Calculated properties

Ba₄O₃ in P4̄3m, cubic, negative charge carriers (e⁻) | HSE06 + spin-orbit coupling | Seebeck coefficient α for a doping density of 1e+18/cm³ at 600 K: -229 μV/K | Seebeck coefficient α for a doping density of 1e+19/cm³ at 600 K: -409 μV/K | Seebeck coefficient α for a doping density of 1e+20/cm³ at 600 K: -242 μV/K | Seebeck coefficient α for a doping density of 1e+21/cm³ at 600 K: -74 μV/K
ScPSe₄ in P1̄, triclinic, free holes | HSE06 + spin-orbit coupling | Seebeck coefficient α for a doping density of 1e+18/cm³ at 600 K: 677 μV/K | Seebeck coefficient α for a doping density of 1e+19/cm³ at 600 K: 479 μV/K | Seebeck coefficient α for a doping density of 1e+20/cm³ at 600 K: 281 μV/K | Seebeck coefficient α for a doping density of 1e+21/cm³ at 600 K: 95 μV/K
CdCu₂GeTeSe₃ in Cm, monoclinic, negative charge carriers (e⁻) | HSE06 + spin-orbit coupling | Seebeck coefficient α for a doping density of 1e+18/cm³ at 600 K: -316 μV/K | Seebeck coefficient α for a doping density of 1e+19/cm³ at 600 K: -163 μV/K | Seebeck coefficient α for a doping density of 1e+20/cm³ at 600 K: -87 μV/K
C₆H₅O₃PSn in Cc, monoclinic, negative charge carriers (e⁻) | r2SCAN + spin-orbit coupling | Seebeck coefficient α for a doping density of 1e+18/cm³ at 600 K: -746 μV/K | Seebeck coefficient α for a doping density of 1e+19/cm³ at 600 K: -548 μV/K | Seebeck coefficient α for a doping density of 1e+20/cm³ at 600 K: -350 μV/K | Seebeck coefficient α for a doping density of 1e+21/cm³ at 600 K: -152 μV/K
rocksalt PbSe in Fm3̄m, cubic, negative charge carriers (e⁻) | HSE06 + spin-orbit coupling | Seebeck coefficient α for a doping density of 1e+18/cm³ at 600 K: -88 μV/K | Seebeck coefficient α for a doping density of 1e+19/cm³ at 600 K: -187 μV/K | Seebeck coefficient α for a doping density of 1e+20/cm³ at 600 K: -93 μV/K
WZnN₂ in P6₃mc, hexagonal, negative charge carriers (e⁻) | r2SCAN + spin-orbit coupling (remark: The undoped crystal's own electrons and holes change the coefficient by 10 μV/K or more up to 10²⁰ per cm³ at 300 K, up to 10²⁰ at 600 K and up to 10²⁰ at 900 K, and the second set's often at heavier doping and lower temperature too. Those values hang on the overlap, and on giving electrons and holes the same relaxation time. r2SCAN can close a real gap. HSE06 gives these bands a gap of 0.35 eV) | Seebeck coefficient α for a doping density of 1e+18/cm³ at 600 K: -81 μV/K | Seebeck coefficient α for a doping density of 1e+19/cm³ at 600 K: -92 μV/K | Seebeck coefficient α for a doping density of 1e+20/cm³ at 600 K: -149 μV/K | Seebeck coefficient α for a doping density of 1e+21/cm³ at 600 K: -89 μV/K
W₄Na₂O₁₃ in C2/m, monoclinic, free holes | r2SCAN + spin-orbit coupling | Seebeck coefficient α for a doping density of 1e+18/cm³ at 600 K: 757 μV/K | Seebeck coefficient α for a doping density of 1e+19/cm³ at 600 K: 559 μV/K | Seebeck coefficient α for a doping density of 1e+20/cm³ at 600 K: 360 μV/K | Seebeck coefficient α for a doping density of 1e+21/cm³ at 600 K: 163 μV/K
6H-perovskite ZnBa₃Sb₂O₉, free holes | r2SCAN + spin-orbit coupling | Seebeck coefficient α for a doping density of 1e+18/cm³ at 600 K: 791 μV/K | Seebeck coefficient α for a doping density of 1e+19/cm³ at 600 K: 593 μV/K | Seebeck coefficient α for a doping density of 1e+20/cm³ at 600 K: 395 μV/K | Seebeck coefficient α for a doping density of 1e+21/cm³ at 600 K: 200 μV/K
CrAg₃O₄F in P4̄3m, cubic, negative charge carriers (e⁻) | HSE06 + spin-orbit coupling | Seebeck coefficient α for a doping density of 1e+18/cm³ at 600 K: -766 μV/K | Seebeck coefficient α for a doping density of 1e+19/cm³ at 600 K: -568 μV/K | Seebeck coefficient α for a doping density of 1e+20/cm³ at 600 K: -371 μV/K | Seebeck coefficient α for a doping density of 1e+21/cm³ at 600 K: -186 μV/K
covellite CuS, negative charge carriers (e⁻) | HSE06 + spin-orbit coupling | Seebeck coefficient α for a doping density of 1e+18/cm³ at 600 K: 9 μV/K | Seebeck coefficient α for a doping density of 1e+19/cm³ at 600 K: 9 μV/K | Seebeck coefficient α for a doping density of 1e+21/cm³ at 600 K: 13 μV/K
SnMgCu₂S₄ in I4̄2m, tetragonal, free holes | HSE06 + spin-orbit coupling | Seebeck coefficient α for a doping density of 1e+18/cm³ at 600 K: 702 μV/K | Seebeck coefficient α for a doping density of 1e+19/cm³ at 600 K: 504 μV/K | Seebeck coefficient α for a doping density of 1e+20/cm³ at 600 K: 309 μV/K | Seebeck coefficient α for a doping density of 1e+21/cm³ at 600 K: 135 μV/K
Nd₂O₂Se in P3̄m1, trigonal, negative charge carriers (e⁻) | HSE06 hybrid DFT | Seebeck coefficient α for a doping density of 1e+18/cm³ at 600 K: -578 μV/K | Seebeck coefficient α for a doping density of 1e+19/cm³ at 600 K: -381 μV/K | Seebeck coefficient α for a doping density of 1e+20/cm³ at 600 K: -193 μV/K | Seebeck coefficient α for a doping density of 1e+21/cm³ at 600 K: -63 μV/K
4H-SiC, negative charge carriers (e⁻) | HSE06 + spin-orbit coupling | Seebeck coefficient α for a doping density of 1e+18/cm³ at 600 K: -573 μV/K | Seebeck coefficient α for a doping density of 1e+19/cm³ at 600 K: -377 μV/K | Seebeck coefficient α for a doping density of 1e+20/cm³ at 600 K: -200 μV/K | Seebeck coefficient α for a doping density of 1e+21/cm³ at 600 K: -83 μV/K
Pb₂O₂HI in C2/m, monoclinic, negative charge carriers (e⁻) | r2SCAN + spin-orbit coupling | Seebeck coefficient α for a doping density of 1e+18/cm³ at 600 K: -580 μV/K | Seebeck coefficient α for a doping density of 1e+19/cm³ at 600 K: -384 μV/K | Seebeck coefficient α for a doping density of 1e+20/cm³ at 600 K: -204 μV/K | Seebeck coefficient α for a doping density of 1e+21/cm³ at 600 K: -77 μV/K
Na₅H₇Se₄O₁₈ in P1̄, triclinic, free holes | r2SCAN + spin-orbit coupling (remark: The holes are so heavy that they may hop rather than move in bands, which the calculation assumes) | Seebeck coefficient α for a doping density of 1e+18/cm³ at 600 K: 800 μV/K | Seebeck coefficient α for a doping density of 1e+19/cm³ at 600 K: 602 μV/K | Seebeck coefficient α for a doping density of 1e+20/cm³ at 600 K: 403 μV/K | Seebeck coefficient α for a doping density of 1e+21/cm³ at 600 K: 198 μV/K